| Compound | Space group | Method | Unit-cell volume (hexagonal axes, 12 atoms) [Å³] |
|---|---|---|---|
| Ga2PSb | R3m | revTPSS | 292.8 |